Simulation summary

crystal; space group; functional; cell volume (Z = 4) [Å³]; volume per atom [Å³]
CrO2; Pa-3; HSE06; 106.2; 8.850